* orthorhombic La$_{3}$Au$_{9}$In$_{2}$ in Immm: r2SCAN energy above hull (E$_{hull}$) 42 meV atom⁻¹, E$_{coh}$ per atom 4.07 eV per atom, density of states at the Fermi energy 0.44 per eV per atom, bare linear specific-heat coefficient γ$_{b}$ 14.4 mJ/(mol K²), volumetric mass density 12.76 g cm⁻³, formation energy with SOC -0.702 eV per atom
* rhombohedral Ca$_{6}$Tc$_{2}$N$_{6}$H in R-3: r2SCAN energy above hull (E$_{hull}$) 0.0 meV atom⁻¹, E$_{coh}$ per atom 4.75 eV per atom, density of states at the Fermi energy 0.39 per eV per atom, bare linear specific-heat coefficient γ$_{b}$ 14.0 mJ/(mol K²), volumetric mass density 3.91 g cm⁻³